DFT results

Sn2(SO4)3 (R-3) by r²SCAN+rVV10 => highest phonon frequency 1301 cm-1, highest longitudinal phonon frequency at gamma 1301 cm-1, mean phonon frequency 497 cm-1, Debye temperature of the mean phonon frequency 953 K, widest phonon gap 270 cm-1, zero point energy 92.4 meV/atom
TbBS3 (Pna21) by r²SCAN => highest phonon frequency 900 cm-1, highest longitudinal phonon frequency at gamma 900 cm-1, mean phonon frequency 300 cm-1, Debye temperature of the mean phonon frequency 575 K, widest phonon gap 342 cm-1, zero point energy 55.8 meV/atom
Sr2Ti6O13 (C2/m) by r²SCAN+U => highest phonon frequency 902 cm-1, highest longitudinal phonon frequency at gamma 902 cm-1, mean phonon frequency 356 cm-1, Debye temperature of the mean phonon frequency 683 K, widest phonon gap 0 cm-1, zero point energy 66.2 meV/atom
LiEu2(CN2)Br3 (Fd-3m) by r²SCAN => highest phonon frequency 2125 cm-1, mean phonon frequency 291 cm-1, Debye temperature of the mean phonon frequency 559 K, widest phonon gap 752 cm-1, zero point energy 54.2 meV/atom, isochoric specific heat at 298 K 0.323 J/(g K)